{"compound": "Os2Cs2O9", "space_group": "R-3m, rhombohedral", "method": "r²SCAN", "conventional cell volume (hexagonal axes) [Å³]": 807.7, "number of atoms in the cell": 39}
{"compound": "PbSiGe2", "space_group": "P3m1, trigonal", "method": "r²SCAN", "conventional cell volume [Å³]": 209.8, "number of atoms in the cell": 8}
{"compound": "Sc2Ru3In", "space_group": "Cmmm", "method": "GGA-PBEsol", "conventional cell volume [Å³]": 191.5, "number of atoms in the cell": 12}
{"compound": "Lu2PbS4", "space_group": "Pnma, orthorhombic", "method": "r²SCAN", "conventional cell volume (Z = 4) [Å³]": 658.8, "volume per atom [Å³]": 23.53}